First-principles data

crystal  space group  functional  mean imaginary part of the interband dielectric function from 800 to 2500 nm
Au₈PdSn₂  Immm  r²SCAN  52
Ba₂Ga₇Mg  P4̄m2  r²SCAN  32
LaRu2As2  P4/nmm  r²SCAN  27
HfZr₃  Pmm2  r²SCAN  41
Ti2Pd6Cu  Fmmm  r²SCAN  42
Th2ScB6C3  P6/mmm  r²SCAN  23
CdIn₅La₂  I4/mmm  r²SCAN  47
As₂CuLa  P4/nmm  r²SCAN  11
Au₃Ca₂Ge₄Mg  P4̄m2  r²SCAN  31
Ge₃La₂Ni₄Si  P4̄m2  r²SCAN  29
Ta3Ga  Cmcm  r²SCAN  46
Al₂CoTa₆  P6̄2m  r²SCAN  35
Ba₂CaMg₃Sn₄  P4̄m2  r²SCAN  9.2
AgSb₃Zr₅  P6₃/mcm  r²SCAN  36
CrO₄Pd  I4₁md  r²SCAN  8.9
Rh5Cu2SiB2  P4/mbm  r²SCAN  38
GaLa₃Pt₈  R3m  r²SCAN  32
O₈Pt₃Zn  R3̄m  r²SCAN+rVV10  5.5
Ir₂Sn₂Sr  I4/mmm  r²SCAN  19
Al₂Sr  P4/nmm  r²SCAN  18
Mg2Pt5Cu  I4/mmm  r²SCAN  34
Ga₂NiPd₃  Ibam  r²SCAN  19
Ca₂RhRu₃Si₄  P4̄m2  r²SCAN  25
LiPRh  P4/nmm  r²SCAN  14
CoGeMn  P6̄2m  r²SCAN  22
LaMg₄Y  F4̄3m  r²SCAN  47
Ir₃Mg₂Ta₂  R3̄m  r²SCAN  19
Co3IrSe8  C2/m  r²SCAN+rVV10  25
PdPt9Ga2  P4/mmm  r²SCAN  60
HfRh₄Zn₃  P4/mmm  r²SCAN  24
Ba₃In₃Zn₂  Cmcm  r²SCAN  27
Al₅HfRh  P4/mmm  r²SCAN  18